Formula & Symmetry & Method & Result \\
\hline
LiAlSi & F-43m & r²SCAN & volume of the conventional unit cell (Z = 4) 207.2 Å³ \\
TiTaCr & P3m1 & r²SCAN & unit-cell volume (69 atoms) 1072 Å³ \\
Rb2CeF6 & Cmcm & r²SCAN+U & cell volume V 625.0 Å³; number of atoms in the cell 36 \\
K$_{2}$HgF$_{6}$ & Fm$\bar{3}$m & GGA-PBE & cell volume V (Z = 4) 662.0 Å³ \\
orthorhombic zinc germanium nitride & - & PET-MAD-S 1.6 (machine-learned potential) & cell volume V 181.5 Å³; number of formula units Z 4 \\
B2 CuZn & - & GGA-PBEsol & cell volume V (2 atoms) 24.55 Å³ \\
PdSn$_{5}$As$_{4}$ & I4/mmm & r²SCAN & unit cell volume (20 atoms) 460.0 Å³; volume per atom 23.00 Å³ \\
MgHgSn2As4 & I-4 & r²SCAN+rVV10 & volume of the conventional unit cell 442.9 Å³; number of formula units Z 2 \\